Simulation summary

1. ML MoSe₂ contacted by ZrC(100): r2SCAN+rVV10 with HSE06 band edges (remark: this method failed a lab check: a barrier's change between two contacts, against spectra) n-SBH 0.337 eV, p-SBH 1.47 eV
2. GaN covered by a-Be₀.₉Zr₀.₁O₁.₁: r2SCAN with hybrid band edges (remark: a learned potential made the glass; this method failed a lab check: barrier for electrons) conduction band offset (CBO, barrier for electrons) 2.672 eV